First-principles data

compound & symmetry & functional & remark & result \\
\hline
GaTlCs2Cl6 & P4/mmm & r2SCAN meta-GGA & - & volume of the unit cell 313.7 Å³; number of formula units Z 1 \\
ZnSb2TiS6 & R3 & PBEsol+U & - & volume of the unit cell (hexagonal axes, Z = 3) 623.7 Å³ \\
HfCu6Al6 & Immm & r2SCAN meta-GGA & - & volume of the unit cell 357.2 Å³; number of formula units Z 2 \\
tetragonal rutile vanadium(IV) oxide & - & PET-OMat-S (machine-learned potential) & doubtful: it relaxed to a cell whose proportions differ from the given one's by over 8% & volume of the unit cell (Z = 2) 61.82 Å³ \\
RbLi2AcBiSb & C2/m & SevenNet-l3i5 (machine-learned potential) & - & volume of the unit cell (Z = 4) 818.1 Å³ \\
Pt4Mo & R-3m & EAM (force field) & - & volume of the unit cell (hexagonal axes, Z = 3) 227.4 Å³ \\
cubic germanium(II) sulfide & Fm-3m & DFT-LDA & - & volume of the unit cell (8 atoms) 148.3 Å³ \\
AuPt2S4 & P2/m & r2SCAN meta-GGA & - & volume of the unit cell (14 atoms) 270.1 Å³; volume per atom 19.29 Å³ \\